Simulation summary

We ran r2SCAN on YFe₄Si (No. 65) and found that its plasma frequency is 2.59 eV, its rms Fermi velocity is 2.73 ×10⁵ m/s, its resistivity times mean free path is 21.8 ×10⁻¹⁶ Ω m², its lowest plasma frequency is 1.81 eV, its highest plasma frequency is 3.05 eV and its resistivity times mean free path along best axis is 16.2 ×10⁻¹⁶ Ω m².
We ran rVV10 on AuNO₂F₆ (No. 10) (under 1 GPa pressure) (remark: without LO-TO splitting) and found that its top optical phonon is 2311 cm⁻¹.
We ran r2SCAN on inverse perovskite Ti₃InC and found that its mean linear thermal expansion (100 K) is 3.5 ppm/K, its mean linear thermal expansion (200 K) is 6.0 ppm/K, its mean linear thermal expansion (300 K) is 7.1 ppm/K, its mean linear thermal expansion (400 K) is 7.7 ppm/K, its mean linear thermal expansion (500 K) is 8.0 ppm/K and its mean linear thermal expansion (700 K) is 8.4 ppm/K.
When Nb₃Mn₃Ge₂Si (No. 189) is calculated with r2SCAN, the elastic constant (C11) is 282 GPa, the elastic constant (C12) is 85.0 GPa, the elastic constant (C13) is 114 GPa, the elastic constant (C33) is 239 GPa and the elastic constant (C44) is 130 GPa.
When La6MgFe2 (Immm) is calculated with r2SCAN, the states at the Fermi level per eV per atom of its element (La 5d) is 0.79, the states at the Fermi level per eV per atom of its element (La 4f) is 0.088 and the states at the Fermi level per eV per atom of its element (Fe 3d) is 0.56.
When NaPt₂Ga₂ (No. 127) is calculated with r2SCAN, the colour CIELAB (L*) is 78, the colour CIELAB (a*) is 0.00, the colour CIELAB (b*) is 10 and the colour CIELAB (C*) is 10.
We ran r2SCAN+U on GaVO₃ (No. 63) (calculated at 300 K) and found that its lattice thermal conductivity within one 100 nm grain (a) is 19 W/(m K), its lattice thermal conductivity within one 100 nm grain (b) is 7.5 W/(m K) and its lattice thermal conductivity within one 100 nm grain (c) is 12 W/(m K).
When Mn₂FeAuN (No. 123) is calculated with r2SCAN, the resistivity times mean free path along worst axis is 23.0 ×10⁻¹⁶ Ω m² and the spin polarisation of current is 36 %.